Simulation summary

CrBi2O6 (Aea2, orthorhombic) by r²SCAN -> rms displacement at 298 K (Bi, a) 0.107 Å, rms displacement at 298 K (Bi, b) 0.088 Å, rms displacement at 298 K (Bi, c) 0.103 Å, rms displacement at 298 K (Cr, a) 0.111 Å, rms displacement at 298 K (Cr, b) 0.074 Å, rms displacement at 298 K (Cr, c) 0.100 Å
Sr4PBr5 (C2/m) by r2SCAN+rVV10 -> rms displacement at 298 K (Br, a) 0.172 Å, rms displacement at 298 K (Br, b) 0.143 Å, rms displacement at 298 K (Br, c) 0.161 Å
chalcopyrite copper gallium diselenide by r²SCAN -> rms displacement at 298 K (Cu, c) 0.125 Å, rms displacement at 298 K (Cu, perpendicular to c) 0.125 Å, rms displacement at 298 K (Ga, c) 0.096 Å, rms displacement at 298 K (Ga, perpendicular to c) 0.099 Å, rms displacement at 298 K (Se, c) 0.095 Å, rms displacement at 298 K (Se, perpendicular to c) 0.094 Å
Sn2Ru3Ta2 (R3m, rhombohedral) by r²SCAN -> rms displacement at 298 K (Ta, c) 0.057 Å, rms displacement at 298 K (Ta, perpendicular to c) 0.056 Å, rms displacement at 298 K (Ru, c) 0.055 Å, rms displacement at 298 K (Ru, perpendicular to c) 0.054 Å, rms displacement at 298 K (Sn, c) 0.062 Å, rms displacement at 298 K (Sn, perpendicular to c) 0.060 Å
Nd3BeCrS7 (P63) by r²SCAN -> rms displacement at 298 K (Nd, c) 0.095 Å, rms displacement at 298 K (Nd, perpendicular to c) 0.087 Å, rms displacement at 298 K (Be, c) 0.090 Å, rms displacement at 298 K (Be, perpendicular to c) 0.103 Å, rms displacement at 298 K (Cr, c) 0.077 Å, rms displacement at 298 K (Cr, perpendicular to c) 0.077 Å
MgP2 (Pna21) by r²SCAN -> rms displacement at 298 K (Mg, a) 0.108 Å, rms displacement at 298 K (Mg, b) 0.109 Å, rms displacement at 298 K (Mg, c) 0.112 Å, rms displacement at 298 K (P, a) 0.103 Å, rms displacement at 298 K (P, b) 0.100 Å, rms displacement at 298 K (P, c) 0.102 Å
FeCaTeO6 (P312, trigonal) by r2SCAN+U (remark: Force constants that were fitted to randomly displaced supercells do give a clearly imaginary mode, which these waves may have missed) -> rms displacement at 298 K (O, c) 0.092 Å, rms displacement at 298 K (O, perpendicular to c) 0.086 Å
Cs2Ti(IO3)6 (R-3) by r²SCAN -> rms displacement at 298 K (O, c) 0.141 Å, rms displacement at 298 K (O, perpendicular to c) 0.140 Å
Hf3GaN2 (P6_3/mmc, hexagonal) by r²SCAN -> rms displacement at 298 K (Ga, c) 0.058 Å, rms displacement at 298 K (Ga, perpendicular to c) 0.104 Å, rms displacement at 298 K (Hf, c) 0.056 Å, rms displacement at 298 K (Hf, perpendicular to c) 0.053 Å, rms displacement at 298 K (N, c) 0.063 Å, rms displacement at 298 K (N, perpendicular to c) 0.061 Å
PbBa2B6O12 (R-3c, rhombohedral) by r²SCAN -> rms displacement at 298 K (Ba, c) 0.139 Å, rms displacement at 298 K (Ba, perpendicular to c) 0.098 Å, rms displacement at 298 K (Pb, c) 0.132 Å, rms displacement at 298 K (Pb, perpendicular to c) 0.100 Å, rms displacement at 298 K (B, c) 0.146 Å, rms displacement at 298 K (B, perpendicular to c) 0.095 Å
Al2Se2S (Imm2, orthorhombic) by r2SCAN+rVV10 -> rms displacement at 298 K (Al, a) 0.100 Å, rms displacement at 298 K (Al, b) 0.100 Å, rms displacement at 298 K (Al, c) 0.104 Å, rms displacement at 298 K (Se, a) 0.094 Å, rms displacement at 298 K (Se, b) 0.101 Å, rms displacement at 298 K (Se, c) 0.101 Å
PbRb3Cl5 (Pnma, orthorhombic) by r2SCAN+rVV10 -> rms displacement at 298 K (Rb, a) 0.167 Å, rms displacement at 298 K (Rb, b) 0.145 Å, rms displacement at 298 K (Rb, c) 0.169 Å, rms displacement at 298 K (Pb, a) 0.142 Å, rms displacement at 298 K (Pb, b) 0.139 Å, rms displacement at 298 K (Pb, c) 0.133 Å
Ru3HfBa4O12 (R-3m, rhombohedral) by r²SCAN -> rms displacement at 298 K (Ba, c) 0.100 Å, rms displacement at 298 K (Ba, perpendicular to c) 0.086 Å, rms displacement at 298 K (Hf, c) 0.058 Å, rms displacement at 298 K (Hf, perpendicular to c) 0.060 Å, rms displacement at 298 K (Ru, c) 0.056 Å, rms displacement at 298 K (Ru, perpendicular to c) 0.062 Å
ZnCa2As2 (Cmc2_1, orthorhombic) by r²SCAN -> rms displacement at 298 K (Ca, a) 0.098 Å, rms displacement at 298 K (Ca, b) 0.107 Å, rms displacement at 298 K (Ca, c) 0.114 Å, rms displacement at 298 K (Zn, a) 0.091 Å, rms displacement at 298 K (Zn, b) 0.109 Å, rms displacement at 298 K (Zn, c) 0.117 Å
Ba2GeSe4 (Ama2) by r2SCAN+rVV10 -> rms displacement at 298 K (Ba, a) 0.152 Å, rms displacement at 298 K (Ba, b) 0.144 Å, rms displacement at 298 K (Ba, c) 0.147 Å, rms displacement at 298 K (Ge, a) 0.112 Å, rms displacement at 298 K (Ge, b) 0.123 Å, rms displacement at 298 K (Ge, c) 0.116 Å
CrInTeO6 (P-31c, trigonal) by r2SCAN+U -> rms displacement at 298 K (O, c) 0.075 Å, rms displacement at 298 K (O, perpendicular to c) 0.069 Å